Calculated properties

Li<sub>5</sub>HCl<sub>4</sub> (I4/mmm); DFT (r2SCAN); conventional cell volume: 307.4 Å³; number of atoms in the cell: 20
yttrium aluminum nitride YAlN<sub>2</sub> (P3m1); PET-OMat-S (machine-learned potential); cell volume V (4 atoms): 57.97 Å³; volume per atom: 14.49 Å³